First-principles data

VPt2S3Se3 in Cm | r2SCAN+D3(BJ) (remark: another spin order may be lower) | magnetic moment 1.00 μB per formula unit